DFT results

r2SCAN+U run on orthorhombic PbCrO(BO3) (space group #62) finished: formation energy = -2.25 eV per atom